First-principles data

Ta3NbMo4 [Im-3m]; PET-OMat-S (machine-learned potential); excess enthalpy over a mechanical mixture of Im-3m Ta3Mo5 and Im-3m Ta3Nb5: -41.24 meV per atom; VRH Poisson's ratio: 0.378; polycrystalline P-wave velocity: 4.866 km/s; isotropic aggregate VS: 2.155 km/s; Debye temperature ΘD from the average sound velocity: 282.3 K